Computed values

r²SCAN run on Ga5IrSc6 (#65) finished: energy above hull = 35 meV/atom, cohesive energy = 4.51 eV/atom, states at Fermi level = 0.29 per eV per atom, unenhanced Sommerfeld coefficient = 8.2 mJ/(mol K²), density = 6.15 g/cm³, formation energy with spin-orbit coupling = -0.720 eV/atom
r²SCAN run on CuMnTeO6 (P42nm) finished: energy above hull = 4 meV/atom, cohesive energy = 4.22 eV/atom, states at Fermi level = 0.16 per eV per atom, unenhanced Sommerfeld coefficient = 3.42 mJ/(mol K²), density = 6.11 g/cm³, formation energy with spin-orbit coupling = -1.271 eV/atom
PBEsol+DMFT run on Mo2Hf2C3N (#47) finished: electronic heat capacity coefficient γ = 5.752 mJ/(mol K²)
r²SCAN run on CuZrSc (#69) finished: energy above hull = 42 meV/atom, cohesive energy = 4.68 eV/atom, states at Fermi level = 0.47 per eV per atom, unenhanced Sommerfeld coefficient = 3.30 mJ/(mol K²), density = 5.78 g/cm³
r²SCAN run on manganese carbodiimide (MnCN2) (#166) finished: isochoric heat capacity (50 K) = 9.2 J/(mol K), isochoric heat capacity (100 K) = 30.8 J/(mol K), isochoric heat capacity (200 K) = 56.4 J/(mol K), isochoric heat capacity (298 K) = 68.4 J/(mol K), isochoric heat capacity (600 K) = 84.0 J/(mol K), isochoric heat capacity (1000 K) = 92.0 J/(mol K)
r²SCAN run on AuPt5Ca6 (#71) finished: energy above hull = 31 meV/atom, cohesive energy = 4.62 eV/atom, states at Fermi level = 0.15 per eV per atom, unenhanced Sommerfeld coefficient = 4.3 mJ/(mol K²), density = 9.20 g/cm³, formation energy with spin-orbit coupling = -0.867 eV/atom
PBEsol+DMFT at 600 K with a fixed double counting run on VCoSb (F-43m), double counting: fixed, bands: pbesol, kelvin: 600 finished: magnetic ions' share of the states at the poorer edge of the gap by DMFT, taken as 0 if there is no gap or a wide band sets it = 0.00 %, electronic heat capacity coefficient by DMFT = 44.1 mJ/(mol K²)
r²SCAN run on Pd3Bi with Au on 12 of 24 Pd sites and Ga on 4 of 8 Bi sites (remark: it fails the test of stability) finished: volume change on forming from the elements = -8.39 %, heat of formation = -0.224 eV/atom, energy above competing phases = 0.097 eV/atom
r²SCAN run on Y3Rh7Ge4 (C2/m) finished: energy above hull = 0.0 meV/atom, cohesive energy = 5.63 eV/atom, states at Fermi level = 0.40 per eV per atom, unenhanced Sommerfeld coefficient = 13.2 mJ/(mol K²), density = 9.00 g/cm³
r²SCAN run on MgScYAl (F-43m) finished: lowest optical phonon at the zone centre (negative if imaginary) = 188.6 cm⁻¹, mean linear thermal expansion coefficient at 300 K = 11.94 10⁻⁶/K, mean Grüneisen parameter at 300 K = 1.290, heat capacity at constant pressure at 300 K = 95.68 J/(mol K), entropy at 298.15 K = 124.72 J/(mol K)
r²SCAN run on Pd6VHf (#194) finished: energy above hull = 1 meV/atom, cohesive energy = 5.03 eV/atom, states at Fermi level = 0.35 per eV per atom, unenhanced Sommerfeld coefficient = 6.64 mJ/(mol K²), density = 11.86 g/cm³, formation energy with spin-orbit coupling = -0.577 eV/atom
r²SCAN run on Sc3IrCu (Cmcm) finished: energy above hull = 57 meV/atom, cohesive energy = 5.20 eV/atom, states at Fermi level = 0.66 per eV per atom, unenhanced Sommerfeld coefficient = 7.80 mJ/(mol K²), density = 6.94 g/cm³, formation energy with spin-orbit coupling = -0.577 eV/atom
PET-OMAD-S (machine-learned potential) run on YInSc2N4 (#65) finished: lowest optical phonon at the zone centre (negative if imaginary) = 124.2 cm⁻¹, mean linear thermal expansion coefficient at 300 K = 10.67 10⁻⁶/K, mean Grüneisen parameter at 300 K = 2.183, heat capacity at constant pressure at 300 K = 164.40 J/(mol K), entropy at 298.15 K = 161.84 J/(mol K)
r2SCAN+rVV10 run on TcFr2Cl6 (#225) finished: isochoric heat capacity (50 K) = 94.5 J/(mol K), isochoric heat capacity (100 K) = 153.9 J/(mol K), isochoric heat capacity (200 K) = 198.9 J/(mol K), isochoric heat capacity (298 K) = 211.5 J/(mol K), isochoric heat capacity (600 K) = 221.4 J/(mol K), isochoric heat capacity (1000 K) = 223.2 J/(mol K)
r²SCAN run on GaZnHf4N2 (#187) finished: energy above hull = 77 meV/atom, cohesive energy = 6.05 eV/atom, states at Fermi level = 0.28 per eV per atom, unenhanced Sommerfeld coefficient = 5.36 mJ/(mol K²), density = 11.8 g/cm³, formation energy with spin-orbit coupling = -1.132 eV/atom
r²SCAN run on CuPtNi3 (#12) finished: energy above hull = 113 meV/atom, cohesive energy = 4.68 eV/atom, states at Fermi level = 0.90 per eV per atom, unenhanced Sommerfeld coefficient = 10.55 mJ/(mol K²), density = 12.16 g/cm³, formation energy with spin-orbit coupling = 0.022 eV/atom